## hexagonal Mn<sub>3</sub>VTa<sub>2</sub> (space group P6<sub>3</sub>/mmc, hexagonal)
r2SCAN with spin–orbit coupling results
MCA constant: 5.85 MJ/m³
E<sub>MAE</sub>: 0.78 meV per magnetic atom

## orthorhombic Cr<sub>3</sub>GeC (space group Cmcm, orthorhombic)
r2SCAN with spin–orbit coupling results
MCA constant: 1.08 MJ/m³
E<sub>MAE</sub>: 0.13 meV per magnetic atom

## FeCuAl2 (space group P4/mmm)
r2SCAN with spin–orbit coupling results
MCA constant: 0.22 MJ/m³
E<sub>MAE</sub>: 0.069 meV per magnetic atom

## cubic Zn<sub>2</sub>PtCr (space group Fm-3m, cubic)
r2SCAN with spin–orbit coupling results
MCA constant: -8.31 MJ/m³
E<sub>MAE</sub>: -2.9 meV per magnetic atom

## FeNi4Zn (space group C2/m)
r2SCAN with spin–orbit coupling results
MCA constant: 0.31 MJ/m³
anisotropy field: 0.89 T
magnetic hardness parameter: 0.71
theoretical limit of the magnetic energy product (BH)_max: 150 kJ/m³
spin-only saturation magnetization μ₀M_s: 0.87 T

## monoclinic chromium antimony trisulfide (CrSbS<sub>3</sub>) (space group P2<sub>1</sub>/m, monoclinic)
r2SCAN with spin–orbit coupling results
MCA constant: 0.066 MJ/m³
E<sub>MAE</sub>: 0.044 meV per magnetic atom
spin-only saturation magnetization μ₀M_s: 0.33 T

## orthorhombic RhMn<sub>5</sub>Ti<sub>6</sub> (space group Immm, orthorhombic)
r2SCAN with spin–orbit coupling results
MCA constant: 0.021 MJ/m³
E<sub>MAE</sub>: 0.0042 meV per magnetic atom
spin-only saturation magnetization μ₀M_s: 0.23 T

## monoclinic VB<sub>2</sub>O<sub>4</sub> (space group C2/c, monoclinic)
r2SCAN with spin–orbit coupling results
MCA constant: 0.091 MJ/m³
E<sub>MAE</sub>: 0.032 meV per magnetic atom

## orthorhombic IrNiB (space group Fdd2, orthorhombic)
r2SCAN with spin–orbit coupling results
MCA constant: 0.17 MJ/m³
E<sub>MAE</sub>: 0.035 meV per magnetic atom
spin-only saturation magnetization μ₀M_s: 0.13 T

## orthorhombic FeWB<sub>2</sub> (space group Amm2, orthorhombic)
r2SCAN with spin–orbit coupling results
MCA constant: 6.77 MJ/m³
E<sub>MAE</sub>: 1.6 meV per magnetic atom
anisotropy field: 25 T
magnetic hardness parameter: 4.22
theoretical limit of the magnetic energy product (BH)_max: 95 kJ/m³
spin-only saturation magnetization μ₀M_s: 0.69 T

## orthorhombic MnFr<sub>2</sub>Te<sub>2</sub> (space group Ibam, orthorhombic)
r2SCAN with spin–orbit coupling results
MCA constant: 0.028 MJ/m³
E<sub>MAE</sub>: 0.038 meV per magnetic atom

## monoclinic Pt<sub>8</sub>NiMn<sub>2</sub> (space group C2/m, monoclinic)
r2SCAN with spin–orbit coupling results
MCA constant: 2.62 MJ/m³
E<sub>MAE</sub>: 0.89 meV per magnetic atom
spin-only saturation magnetization μ₀M_s: 0.11 T

## tetragonal ZnPt<sub>3</sub>Mn<sub>2</sub> (space group P4/mmm, tetragonal)
r2SCAN with spin–orbit coupling results
MCA constant: 0.54 MJ/m³
E<sub>MAE</sub>: 0.15 meV per magnetic atom

## La3Ni2Pt13 (space group P6/mmm)
r2SCAN with spin–orbit coupling results
MCA constant: 0.086 MJ/m³
E<sub>MAE</sub>: 0.087 meV per magnetic atom

## monoclinic Ti<sub>2</sub>CrAg<sub>2</sub>S<sub>6</sub> (space group C2/m, monoclinic)
r2SCAN with spin–orbit coupling results
MCA constant: 0.0025 MJ/m³
E<sub>MAE</sub>: 0.0033 meV per magnetic atom

## tetragonal Zn<sub>2</sub>Ir<sub>2</sub>NiCoTa<sub>2</sub> (space group P-4m2, tetragonal)
r2SCAN with spin–orbit coupling results
MCA constant: 0.95 MJ/m³
E<sub>MAE</sub>: 0.67 meV per magnetic atom

## hexagonal PtCo<sub>5</sub> (space group P-62m, hexagonal)
r2SCAN with spin–orbit coupling results
MCA constant: 2.45 MJ/m³
E<sub>MAE</sub>: 0.21 meV per magnetic atom
anisotropy field: 3.9 T
magnetic hardness parameter: 1.10
theoretical limit of the magnetic energy product (BH)_max: 505 kJ/m³
spin-only saturation magnetization μ₀M_s: 1.59 T

## tetragonal Pd<sub>9</sub>Fe<sub>2</sub>Sb (space group P4/mmm, tetragonal)
r2SCAN with spin–orbit coupling results
MCA constant: -0.33 MJ/m³
E<sub>MAE</sub>: -0.19 meV per magnetic atom

## tetragonal MnNaP (space group P4/nmm, tetragonal)
r2SCAN with spin–orbit coupling results
MCA constant: 0.42 MJ/m³
E<sub>MAE</sub>: 0.15 meV per magnetic atom

## orthorhombic Al<sub>2</sub>Pt<sub>5</sub>Ni (space group Pbam, orthorhombic)
r2SCAN with spin–orbit coupling results
MCA constant: 2.20 MJ/m³
E<sub>MAE</sub>: 1.6 meV per magnetic atom
spin-only saturation magnetization μ₀M_s: 0.14 T

## triclinic C<sub>6</sub>H<sub>12</sub>MnN<sub>8</sub>O<sub>4</sub> (space group P-1, triclinic)
r2SCAN with spin–orbit coupling results
MCA constant: 0.034 MJ/m³
E<sub>MAE</sub>: 0.063 meV per magnetic atom

## Ni2FeSi (space group P4/mmm)
r2SCAN with spin–orbit coupling results
MCA constant: 1.33 MJ/m³
E<sub>MAE</sub>: 0.36 meV per magnetic atom

## tetragonal AlZnRh<sub>4</sub>Fe<sub>2</sub> (space group P4/mmm, tetragonal)
r2SCAN with spin–orbit coupling results
MCA constant: -0.038 MJ/m³
E<sub>MAE</sub>: -0.012 meV per magnetic atom
spin-only saturation magnetization μ₀M_s: 0.99 T

## monoclinic Ir<sub>2</sub>Ni<sub>8</sub>Co (space group C2/m, monoclinic)
r2SCAN with spin–orbit coupling results
MCA constant: 2.55 MJ/m³
E<sub>MAE</sub>: 0.22 meV per magnetic atom
anisotropy field: 7.6 T
magnetic hardness parameter: 2.11
theoretical limit of the magnetic energy product (BH)_max: 143 kJ/m³
spin-only saturation magnetization μ₀M_s: 0.85 T